## MgGe$_{6}$ [Cmcm]
PBEsol results
formation enthalpy: 0.11 eV atom⁻¹

## hcp Tb [P63/mmc]
BEEF-vdW results
bulk elastic modulus: 41 GPa
measured: bulk modulus = 38.7 GPa (α, 298 K)

## I41/amd YSi2(001) on P63mc BeO(10-10)
r²SCAN+rVV10 with HSE06 band edges results
remark: this method failed a lab check: a barrier's change between two metals on one substrate
Schottky barrier height for electrons: 4.84 eV
Schottky barrier height for holes: 4.76 eV

## Sr$_{2}$Pd [I4/mcm]
LDA results
electronic density of states near the Fermi level (within about 0.2 eV): 0.482 states/eV per atom

## Zr$_{2}$Rh$_{6}$B [Fm-3m]
r2SCAN results
free-carrier plasma energy without interband screening: 4.81 eV
lowest-energy plasmon: 10.64 eV
solar energy absorption of an opaque layer: 45 %
luminous transmittance T$_{lum}$ for a 10 nm thin film: 20 %
average interband contribution to Im(ε) in the 800–2500 nm range: 28

## CaFe$_{3}$O(PO$_{4}$)$_{3}$ [P2$_{1}$/m], 600 K
r²SCAN+U results
a-axis lattice thermal conductivity: 1.3 W/m-K
phonon thermal conductivity along b: 2.4 W/m-K
lattice part of the thermal conductivity along c: 1.3 W/m-K

## Hf$_{2}$Ti$_{2}$P [P-3m1]
PBEsol+DMFT results
largest screened d-shell local moment in the paramagnetic phase: 0.275 Bohr magnetons
highest instantaneous on-site magnetic moment of the d electrons: 1.694 Bohr magnetons
mass enhancement m*/m: 1.225

## NiIr$_{6}$Ga$_{5}$ [Immm]
r2SCAN results
formation enthalpy: -0.38 eV atom⁻¹

## dihafnium silicide [I4/mcm], (110) surface, top layer 2 Hf, then Hf
r2SCAN results
work function Φ: 3.45 eV

## Sc2MgAg6 [C2/m]
r2SCAN results
plasma frequency: 3.92 eV
RMS Fermi velocity: 4.73 ×10⁵ m/s
ρ$_{0λ}$ product: 16.8 ×10⁻¹⁶ Ω m²
smallest principal plasma frequency: 3.42 eV
max. plasma freq.: 4.55 eV
ρ × λ (best axis): 12.7 ×10⁻¹⁶ Ω m²

## V$_{2}$MoRu$_{3}$ [P4/mmm]
r2SCAN results
shear modulus G: 96.8 GPa
Young's modulus: 259 GPa
Poisson ratio (ν): 0.34
theoretical density: 10 g cm⁻³
bulk modulus: 268 GPa

## Ga2O3 [C2/m]
HSE06 results
calculated band-gap energy: 3.01 eV
measured: Ga2O3 (β, monoclinic): band gap = 4.8 eV (approximate)

## Ga$_{2}$AlAsSb$_{2}$ [P3m1], using the Ga$_{2}$AlPSb$_{2}$ cell parameters
r2SCAN results
remark: without LO-TO splitting
highest phonon wavenumber at q = 0 (without LO–TO splitting): 346 1/cm

## Rb2V3O8 [P4bm]
r²SCAN+U results
electron DOS effective mass: 9.1 m_e
effective density of states at the conduction band edge at 300 K: 6.9e+20 cm⁻³
spacing of the two lowest conduction bands in the spin channel of the CBM: 0.00 eV
energy separation to the opposite-spin conduction band minimum: 0.04 eV
effective mass of a hole (m*$_{h}$): 7.7 m_e
valence band DOS mass: 6.3 m_e

## SrBe$_{3}$O$_{4}$ [P-62c], Be$_\text{i}$
HSE06 results
ε(2+/1+) − E$_{v}$: 3.47 eV
E$_{c}$ − ε(2+/1+): 2.26 eV
ε(1+/0) − E$_{v}$: 3.90 eV
E$_{c}$ − ε(1+/0): 1.82 eV
ε(0/1-) − E$_{v}$: 5.36 eV
E$_{c}$ − ε(0/1-): 0.37 eV

## Rh$_{5}$Al$_{3}$ [Cmmm], +2% biaxial strain parallel to (010)
r2SCAN results
mean atomic volume: 13.8 A^3/atom

## CoBO$_{3}$ [R-3c]
r²SCAN+U results
shear modulus G: 162 GPa
Young's modulus: 397 GPa
Poisson ratio (ν): 0.23
theoretical density: 4.99 g cm⁻³
bulk modulus: 234 GPa
A^U: 0.51

## CaCuAs [P6$_{3}$/mmc], self-trapped hole polaron
r2SCAN results
remark: no self-trapped carrier was found
energy gain of the trapped state over the delocalized state: 0.00 eV

## Ti$_{5}$WRu$_{4}$ [P4/mmm]
r²SCAN+SOC results
electronic density of states near the Fermi level (within about 0.2 eV): 0.422 states/eV per atom

## AgAl$_{8}$ [I4/mmm]
r2SCAN results
Re(ε) at 633 nm: -39
ε$_{2}$ at 633 nm: 30

## mu-Nb6Fe7 [R-3m]
r2SCAN results
maximum local moment m$_{max}$: 2.72 Bohr magnetons
J$_{s}$: 0.00 T
unsigned degree of spin polarisation at E$_{F}$: 0.00 %
energy advantage of parallel spin alignment over the best alternative arrangement: -21 meV per magnetic atom

## CaRuRhAs$_{2}$ [I-4m2]
vdW-DF2 results
remark: doubtful: it relaxed to a cell whose proportions differ from the given one's by over 8%
electronic density of states near the Fermi level (within about 0.2 eV): 0.403 states/eV per atom

## SrCu2GeS4 [P3221]
r2SCAN results
energy separation between the two highest valence bands: 0.00 eV

## LaNiAu$_{2}$ [Cmcm]
r2SCAN results
C$_{11}$: 153 GPa
C$_{12}$: 86.4 GPa
C$_{13}$: 102 GPa
C$_{22}$: 149 GPa
C$_{23}$: 80.5 GPa
C$_{33}$: 160 GPa

## In$_{8}$Se [I4/mmm]
r2SCAN results
average volume of indium atoms by Bader partitioning: 26.5 Å^3
average volume of selenium atoms by Bader partitioning: 26.6 Å^3

## Hf$_{3}$FeIr$_{2}$ [Cmmm]
r2SCAN results
formation enthalpy: -0.74 eV atom⁻¹

## Cs$_{3}$NbBr$_{7}$ [Cm]
r²SCAN+rVV10 results
total magnetic moment per atom: 0.09 μB per atom

## Ba$_{3}$Fe$_{2}$O$_{6}$ [I4/mmm], 600 K
r²SCAN+U results
grain-interior phonon thermal conductivity parallel to a at 100 nm grain size: 2.6 W/m-K
κ$_{L}$ ∥ b (within one 100 nm grain): 2.6 W/m-K
intragrain lattice thermal conductivity along c for a grain size of 100 nm: 1.5 W/m-K

## CaMgZn [Pbcm]
r2SCAN results
imaginary dielectric function ε$_{2}$ (interband only) at 3 eV: 3.9
imaginary dielectric function ε$_{2}$ (interband only) at 5 eV: 3.1

## Sb$_{16}$Te$_{3}$ [R-3m], (10-119) surface, top layer Sb$_{16}$Te$_{3}$, then Sb$_{16}$Te$_{3}$
r²SCAN+rVV10 results
mean tensile surface stress (τ$_{11}$ + τ$_{22}$)/2: 0.0 N/m

## iron thioaluminate [I-42m]
r2SCAN results
convex hull distance ΔE$_{hull}$: 0.0 meV/atom
cohesive energy E$_{c}$: 4.43 eV atom⁻¹
theoretical density: 2.70 g cm⁻³

## BaAu6Ga [R-3m]
r2SCAN results
plasma frequency: 4.05 eV
RMS Fermi velocity: 7.82 ×10⁵ m/s
ρ$_{0λ}$ product: 25.2 ×10⁻¹⁶ Ω m²
smallest principal plasma frequency: 2.12 eV
max. plasma freq.: 4.72 eV
ρ × λ (best axis): 18.7 ×10⁻¹⁶ Ω m²